DFT results

Al₂B₃GaP₆ (Cm) by PBE -> unit cell volume 387.9 Å³, number of formula units Z 2